{"compound": "La2Cu4AsP3", "space_group": "P-4m2, No. 115", "method": "r2SCAN", "absorption cross section per unit volume of a small sphere in water from 400 to 700 nm [μm²/μm³]": 12, "absorption cross section per unit volume of a small sphere in water from 700 to 1350 nm [μm²/μm³]": 6.8}
{"compound": "Zr2Ag", "space_group": "P4/nmm, No. 129", "method": "r2SCAN", "absorption cross section per unit volume of a small sphere in water from 400 to 700 nm [μm²/μm³]": 14, "absorption cross section per unit volume of a small sphere in water from 700 to 1350 nm [μm²/μm³]": 5.8}
{"compound": "Sr2AgAuAs2", "space_group": "P-6m2, No. 187", "method": "r2SCAN+rVV10", "absorption cross section per unit volume of a small sphere in water from 400 to 700 nm [μm²/μm³]": 9.0, "absorption cross section per unit volume of a small sphere in water from 700 to 1350 nm [μm²/μm³]": 2.4}
{"compound": "V2WMo", "space_group": "P4/mmm, No. 123", "method": "r2SCAN", "absorption cross section per unit volume of a small sphere in water from 400 to 700 nm [μm²/μm³]": 11, "absorption cross section per unit volume of a small sphere in water from 700 to 1350 nm [μm²/μm³]": 4.3}